orthorhombic CH4O2N2 [P212121, no. 19] | r²SCAN+rVV10 | elastic constant (C11): 83.5 GPa | elastic constant (C12): 18.5 GPa | elastic constant (C13): 28.1 GPa | elastic constant (C22): 36.4 GPa | elastic constant (C23): 28.7 GPa | elastic constant (C33): 36.6 GPa